Computed values

A neutral Co vacancy in Rh2CoAl3 (space group P4/mmm) (24-atom cell, from the pure elements) was studied in DFT (r2SCAN), where its ΔEf equals 1.3 eV. A neutral Te vacancy (site 5 of 5) in Sn3Ge5Se3Te5 (space group Pm) (32-atom cell, from the pure elements) was studied in optB88-vdW (remark: doubtful: it includes the strain energy of another functional's geometry), where its ΔEf equals 0.9 eV. Within DFT (PBEsol), a neutral Pd monovacancy (site 3 of 5) in Pd12CuSn3 (space group P4/mmm, No. 123) (32-atom cell, from the pure elements) is found to have a ΔEf of 1.2 eV. Within hybrid DFT (HSE06), a neutral O monovacancy in orthorhombic perovskite neodymium gallate (O-rich) is found to have a ΔEf of 5.5 eV. Within r²SCAN+rVV10, a neutral O vacancy in VOF3 (space group P21/c) (O-rich) is found to have a ΔEf of 2.6 eV. Within hybrid DFT (HSE06), a neutral Ta-on-W antisite (next to 1 S and 5 Se) in TaW3S3Se5 (space group Cm) (24-atom cell, from the pure elements) (remark: doubtful: it includes the strain energy of another functional's geometry) is found to have a ΔEf of -0.7 eV. Within r²SCAN+rVV10, a neutral Rh antisite on the Hf site in Hf3Rh3Ni2B (space group P-62m, No. 189) (27-atom cell, from the pure elements) is found to have a ΔEf of 1.7 eV. A neutral N monovacancy (site 3 of 4) in Mg3GeSi4N8 (space group C2, No. 5) (32-atom cell, from the pure elements) was studied in mBEEF (remark: doubtful: it includes the strain energy of another functional's geometry), where its ΔEf equals 4.6 eV. Within DFT (r2SCAN), a neutral Ge interstitial in SnGe5Si8 (space group R3m, No. 160) (42-atom cell, from the pure elements) is found to have a ΔEf of 3.3 eV. A neutral Rh monovacancy in Sc4RhPdGa2 (space group R-3m, No. 166) (32-atom cell, from the pure elements) was studied in DFT (PBEsol) (remark: doubtful: the cell's symmetry or starting geometry may have kept it from a lower structure), where its ΔEf equals 2.2 eV. A neutral Ta antisite on the Zn site in Ti2TaZn6 (space group P6/mmm, No. 191) (27-atom cell, from the pure elements) was studied in hybrid DFT (HSE06) (remark: doubtful: it includes the strain energy of another functional's geometry), where its ΔEf equals 1.6 eV. Within DFT (r2SCAN), a neutral Al monovacancy in InAlPSb (space group P21/m, No. 11) (32-atom cell, from the pure elements) is found to have a ΔEf of 1.6 eV. A neutral Fe monovacancy in bixbyite-type iron(III) oxide (site 8a at 0 0 0, Fe-rich) was studied in r²SCAN+U, where its ΔEf equals 6.6 eV. A neutral Ga antisite on the Al site in Ca2GaAl (space group Cmcm, No. 63) (32-atom cell, from the pure elements) was studied in hybrid DFT (HSE06) (remark: doubtful: it includes the strain energy of another functional's geometry), where its ΔEf equals -0.2 eV. Within SCAN, a neutral Se antisite on the C site in Hf4AlC2Se (space group P-6m2, No. 187) (32-atom cell, from the pure elements) (remark: doubtful: it includes the strain energy of another functional's geometry) is found to have a ΔEf of 2.2 eV. Within mBEEF, a neutral Mo monovacancy in Ta3Mo (space group P4/nmm, No. 129) (32-atom cell, Ta-rich) (remark: doubtful: it includes the strain energy of another functional's geometry) is found to have a ΔEf of 2.8 eV.